| Formula | Symmetry | System | Method | Result |
|---|---|---|---|---|
| Hg3Zn2SeTe4 | Imm2 | neutral Zn vacancy (next to 4 Te), 30-atom cell | r2SCAN+D3(BJ) | theoretical largest Eg near the Fermi energy 0.304 eV; theoretical energy separation between the highest filled and lowest empty states 0.000 eV |
| orthorhombic calcium rhodium cobalt boride (Ca2Rh3Co2B4) | Fmmm, #69 | - | BEEF-vdW | E_f -0.47 eV per atom |
| monoclinic C12H8AuN5O3 | C2, #5 | - | SevenNet-l3i5+D3(BJ) (machine-learned potential) | volume 10.7 Å3/atom |
| rhombohedral nickel indium niobium oxide (Ni2InNbO6) | R3, #146 | - | r2SCAN+DMFT at 600 K with no U on the anions | E(α = 5 μm⁻¹) in DMFT (insulator) 3.0 eV; solar absorptance αs of the 200 nm insulating film (DMFT) 7 %; optical absorption coefficient α at λ = 633 nm (DMFT) 0.0 per μm; DMFT reflectance at 633 nm 15 %; PM-state gap in the DMFT optical-response calculation 2.7 eV |
| cubic CrCoRuAl intermetallic | F-43m, #216 | - | r2SCAN | first-order pressure coefficient of the electronic gap 2.3 meV/GPa; theoretical hydrostatic deformation potential of the gap (dE_g/dlnV) -0.47 eV; theoretical derivative of the smallest direct gap with respect to ln V -0.47 eV; logarithmic volume derivative of the magnetic moment 1.74; bulk modulus of elasticity 200 GPa |
| Mo12Al3Si | Pmmm | - | r2SCAN | E_f -0.28 eV per atom |
| cubic SrFeAl3 intermetallic | Pm-3m, #221 | - | r2SCAN | μ_0M_s 0.11 T; spin polarization P at the Fermi energy 52 % |
| monoclinic C12H4Cl4S4 | P2_1/c, #14 | under an applied pressure of 2 GPa | LDA | theoretical direct band gap 2.042 eV |
| orthorhombic vanadium gallium carbide (V5GaC2) | Amm2, #38 | double counting: fixed, bands: r2scan, kelvin: 600 | r2SCAN+DMFT at 600 K with a fixed double counting, paramagnetic | DMFT spectral gap in the paramagnetic state 0.0 eV; DMFT mass renormalization 1.27; Sommerfeld coefficient γ per formula unit from DMFT 19.9 mJ/(mol K²); largest long-lived local moment along one axis in paramagnetic DMFT 0.42 μB; largest unscreened (instantaneous) local moment along one axis within DMFT 1.96 μB |
| monoclinic C14H18BrF2NO3 | P2_1, #4 | - | r2SCAN+rVV10 shifted to the HSE06 gap | refractive index in the long-wavelength limit 1.63; clamped-ion dielectric permittivity ε(∞) 2.65; optical constant n at 589 nm 1.65; Δn(λ → ∞) 0.158; birefringence (λ = 589 nm) 0.175; Vd 36 |
| tetragonal YNi2Sn3 intermetallic | I4/mmm, #139 | - | r2SCAN | ε″ (interband, 0.5 eV) 76; ε″ (interband, 0.75 eV) 38; ε″ (interband, 1 eV) 24; ε″ (interband, 1.25 eV) 20; ε″ (interband, 1.5 eV) 20; ε″ (interband, 2 eV) 18 |
| monoclinic zirconium aluminum sulfide (Zr4Al2S) | C2/m, #12 | - | r2SCAN | plasma frequency 3.46 eV; vF,rms 3.86 ×10⁵ m/s; product of electrical resistivity ρ and carrier mean free path λ 16.4 ×10⁻¹⁶ Ω m²; minimum plasma energy ħω_p 2.81 eV; highest plasma frequency ωp in any direction 4.41 eV; resistivity × MFP along the best axis 10.3 ×10⁻¹⁶ Ω m² |